Calculated properties

r²SCAN shifted to the HSE06 gap gives Al6Cd4O12Se [I-43m] a n(0) of 1.75, an optical permittivity ε_opt of 3.06, a real part of the complex refractive index at 589 nm of 1.79, an Abbe coefficient of 28, an energy at which direct absorption first reaches 1 per micrometre of 4.12 eV and a theoretical absorption edge offset above E_g of 0.04 eV.
r²SCAN shifted to the HSE06 gap predicts that CsTh2P3O12 [C2/c] has a n(0) of 1.74, an optical permittivity ε_opt of 3.01, a real part of the complex refractive index at 589 nm of 1.75, a long-wavelength birefringence of 0.041, a birefringence at a wavelength of 589 nm of 0.042 and an Abbe coefficient of 69.
r²SCAN+rVV10 shifted to the HSE06 gap gives KAg2OsCl8 [P-1] a n(0) of 3.00, an optical permittivity ε_opt of 8.98, a real part of the complex refractive index at 589 nm of 1.78, a long-wavelength birefringence of 0.795, a birefringence at a wavelength of 589 nm of 0.741 and an energy at which direct absorption first reaches 1 per micrometre of 0.64 eV.
r²SCAN shifted to the HSE06 gap gives RhTlRb2F6 [Fm-3m] a n(0) of 1.67, an optical permittivity ε_opt of 2.80, a real part of the complex refractive index at 589 nm of 1.71, an Abbe coefficient of 28, an energy at which direct absorption first reaches 1 per micrometre of 4.41 eV and a theoretical absorption edge offset above E_g of 0.03 eV.
r²SCAN+rVV10 shifted to the HSE06 gap predicts that ZnIn2SnCl6 [P1] has a n(0) of 2.13, an optical permittivity ε_opt of 4.55, a real part of the complex refractive index at 589 nm of 2.27, a long-wavelength birefringence of 0.131, a birefringence at a wavelength of 589 nm of 0.206 and an Abbe coefficient of 9.4.
r²SCAN+U shifted to the HSE06 gap predicts that Ni2Ti3VP6O24 [P1] has a n(0) of 1.89, an optical permittivity ε_opt of 3.56, a real part of the complex refractive index at 589 nm of 1.80, a long-wavelength birefringence of 0.189, a birefringence at a wavelength of 589 nm of 0.159 and an energy at which direct absorption first reaches 1 per micrometre of 1.52 eV.
r²SCAN shifted to the HSE06 gap + SOC predicts that PbRaSe2 [Pmm2] has a n(0) of 2.98, an optical permittivity ε_opt of 8.86, a real part of the complex refractive index at 589 nm of 3.63, a long-wavelength birefringence of 0.486, a birefringence at a wavelength of 589 nm of 1.459 and an energy at which direct absorption first reaches 1 per micrometre of 1.10 eV.
r²SCAN+rVV10 shifted to the HSE06 gap predicts that Y2Tl2Te3Se [P3m1] has a n(0) of 2.90, an optical permittivity ε_opt of 8.38, a real part of the complex refractive index at 589 nm of 3.27, a long-wavelength birefringence of 0.111, a birefringence at a wavelength of 589 nm of 0.117 and an energy at which direct absorption first reaches 1 per micrometre of 2.76 eV.
r²SCAN+rVV10 shifted to the HSE06 gap gives NbCsS4 [C2/c] a n(0) of 2.33, an optical permittivity ε_opt of 5.43, a real part of the complex refractive index at 589 nm of 2.68, a long-wavelength birefringence of 0.295, a birefringence at a wavelength of 589 nm of 0.787 and an energy at which direct absorption first reaches 1 per micrometre of 1.75 eV.
r²SCAN shifted to the HSE06 gap gives MnRbH3 [P63/mmc] a n(0) of 1.89, an optical permittivity ε_opt of 3.58, a real part of the complex refractive index at 589 nm of 2.03, a long-wavelength birefringence of 0.299, a birefringence at a wavelength of 589 nm of 0.391 and an energy at which direct absorption first reaches 1 per micrometre of 2.67 eV.
r²SCAN+rVV10 shifted to the HSE06 gap predicts that C17H16N4S [P-1] has a n(0) of 1.95, an optical permittivity ε_opt of 3.82, a real part of the complex refractive index at 589 nm of 2.14, a long-wavelength birefringence of 0.655, a birefringence at a wavelength of 589 nm of 0.976 and an energy at which direct absorption first reaches 1 per micrometre of 2.54 eV.
r²SCAN+U shifted to the HSE06 gap predicts that AmCrSr2O6 [P21/c] has a n(0) of 2.51, an optical permittivity ε_opt of 6.31, a real part of the complex refractive index at 589 nm of 3.42, a long-wavelength birefringence of 0.009, a birefringence at a wavelength of 589 nm of 0.100 and an energy at which direct absorption first reaches 1 per micrometre of 1.86 eV.
r²SCAN shifted to the HSE06 gap gives PuLa3Rb4O8 [R-3m] a n(0) of 1.88, an optical permittivity ε_opt of 3.55, a real part of the complex refractive index at 589 nm of 1.95, a long-wavelength birefringence of 0.108, a birefringence at a wavelength of 589 nm of 0.135 and an energy at which direct absorption first reaches 1 per micrometre of 2.50 eV.
r²SCAN shifted to the HSE06 gap predicts that CsH2PO2 [Pnma] has a n(0) of 1.54, an optical permittivity ε_opt of 2.38, a real part of the complex refractive index at 589 nm of 1.56, a long-wavelength birefringence of 0.040, a birefringence at a wavelength of 589 nm of 0.041 and an Abbe coefficient of 58.
r²SCAN+rVV10 shifted to the HSE06 gap gives Al(NO3)(SeO4)·7H2O [P-1] a n(0) of 1.54, an optical permittivity ε_opt of 2.39, a real part of the complex refractive index at 589 nm of 1.56, a long-wavelength birefringence of 0.093, a birefringence at a wavelength of 589 nm of 0.098 and an Abbe coefficient of 61.
r²SCAN+rVV10 shifted to the HSE06 gap gives CuUCl6 [C2/m] a n(0) of 2.29, an optical permittivity ε_opt of 5.25, a real part of the complex refractive index at 589 nm of 2.96, a long-wavelength birefringence of 0.550, a birefringence at a wavelength of 589 nm of 2.228 and an energy at which direct absorption first reaches 1 per micrometre of 1.76 eV.
r²SCAN shifted to the HSE06 gap gives In2MgBiO6 [R3] a n(0) of 2.42, an optical permittivity ε_opt of 5.88, a real part of the complex refractive index at 589 nm of 2.19, a long-wavelength birefringence of 0.232, a birefringence at a wavelength of 589 nm of 0.439 and an energy at which direct absorption first reaches 1 per micrometre of 1.17 eV.
r²SCAN+rVV10 shifted to the HSE06 gap predicts that ScCdCsSe3 [P21/m] has a n(0) of 2.37, an optical permittivity ε_opt of 5.61, a real part of the complex refractive index at 589 nm of 2.56, a long-wavelength birefringence of 0.183, a birefringence at a wavelength of 589 nm of 0.289 and an energy at which direct absorption first reaches 1 per micrometre of 2.93 eV.
r²SCAN+rVV10 shifted to the HSE06 gap predicts that C12H8Hg2I4N6 [P-1] has a n(0) of 2.09, an optical permittivity ε_opt of 4.35, a real part of the complex refractive index at 589 nm of 2.37, a long-wavelength birefringence of 0.362, a birefringence at a wavelength of 589 nm of 0.421 and an energy at which direct absorption first reaches 1 per micrometre of 2.08 eV.
r²SCAN+U shifted to the HSE06 gap gives PdNi2F6 [P-31m] a n(0) of 1.65, an optical permittivity ε_opt of 2.71, a real part of the complex refractive index at 589 nm of 1.67, a long-wavelength birefringence of 0.012, a birefringence at a wavelength of 589 nm of 0.011 and an Abbe coefficient of 33.
r²SCAN shifted to the HSE06 gap predicts that BaSi6ON8 [Imm2] has a n(0) of 1.95, an optical permittivity ε_opt of 3.79, a real part of the complex refractive index at 589 nm of 1.98, a long-wavelength birefringence of 0.012, a birefringence at a wavelength of 589 nm of 0.012 and an Abbe coefficient of 46.
r²SCAN+rVV10 shifted to the HSE06 gap predicts that Fr2KNbTe4 [I-42m] has a n(0) of 2.37, an optical permittivity ε_opt of 5.60, a real part of the complex refractive index at 589 nm of 2.91, a long-wavelength birefringence of 0.019, a birefringence at a wavelength of 589 nm of 0.034 and an energy at which direct absorption first reaches 1 per micrometre of 1.87 eV.
r²SCAN+U shifted to the HSE06 gap gives UKCsCl6 [P-31c] a n(0) of 1.56, an optical permittivity ε_opt of 2.44, a real part of the complex refractive index at 589 nm of 1.58, a long-wavelength birefringence of 0.010, a birefringence at a wavelength of 589 nm of 0.011 and an Abbe coefficient of 37.
r²SCAN shifted to the HSE06 gap predicts that HgLiRbF4 [P21/m] has a n(0) of 1.55, an optical permittivity ε_opt of 2.40, a real part of the complex refractive index at 589 nm of 1.57, a long-wavelength birefringence of 0.025, a birefringence at a wavelength of 589 nm of 0.026 and an Abbe coefficient of 47.
r²SCAN shifted to the HSE06 gap predicts that SnNaRbO3 [C2/c] has a n(0) of 1.73, an optical permittivity ε_opt of 2.99, a real part of the complex refractive index at 589 nm of 1.76, a long-wavelength birefringence of 0.044, a birefringence at a wavelength of 589 nm of 0.049 and an Abbe coefficient of 31.
r²SCAN shifted to the HSE06 gap predicts that CuDy2SrO5 [Pnma] has a n(0) of 1.97, an optical permittivity ε_opt of 3.88, a real part of the complex refractive index at 589 nm of 2.01, a long-wavelength birefringence of 0.091, a birefringence at a wavelength of 589 nm of 0.115 and an Abbe coefficient of 28.
r²SCAN+rVV10 shifted to the HSE06 gap gives Cs2Mg(SCN)4·2H2O [C2/c] a n(0) of 1.81, an optical permittivity ε_opt of 3.28, a real part of the complex refractive index at 589 nm of 1.85, a long-wavelength birefringence of 0.314, a birefringence at a wavelength of 589 nm of 0.351 and an Abbe coefficient of 27.
r²SCAN+rVV10 shifted to the HSE06 gap predicts that Cs3Bi2UTe6 [C2/m] has a n(0) of 2.80, an optical permittivity ε_opt of 7.85, a real part of the complex refractive index at 589 nm of 3.00, a long-wavelength birefringence of 0.288, a birefringence at a wavelength of 589 nm of 0.210 and an energy at which direct absorption first reaches 1 per micrometre of 1.72 eV.
r²SCAN shifted to the HSE06 gap gives NbO5P [Pna21] a n(0) of 1.89, an optical permittivity ε_opt of 3.58, a real part of the complex refractive index at 589 nm of 1.95, a long-wavelength birefringence of 0.063, a birefringence at a wavelength of 589 nm of 0.076 and an Abbe coefficient of 19.
r²SCAN+rVV10 shifted to the HSE06 gap predicts that InZnAgSe3 [Cm] has a n(0) of 2.68, an optical permittivity ε_opt of 7.16, a real part of the complex refractive index at 589 nm of 2.84, a long-wavelength birefringence of 0.034, a birefringence at a wavelength of 589 nm of 0.247 and an energy at which direct absorption first reaches 1 per micrometre of 1.06 eV.
r²SCAN+rVV10 shifted to the HSE06 gap predicts that HgPbTl2Cl6 [R3] has a n(0) of 2.06, an optical permittivity ε_opt of 4.26, a real part of the complex refractive index at 589 nm of 2.16, a long-wavelength birefringence of 0.057, a birefringence at a wavelength of 589 nm of 0.067 and an Abbe coefficient of 13.
r²SCAN shifted to the HSE06 gap gives SnCr4S8 [F-43m] a n(0) of 3.04, an optical permittivity ε_opt of 9.22, a real part of the complex refractive index at 589 nm of 3.08, an energy at which direct absorption first reaches 1 per micrometre of 1.02 eV, a theoretical absorption edge offset above E_g of 0.12 eV and an energy at which direct absorption first reaches 10 per micrometre of 1.86 eV.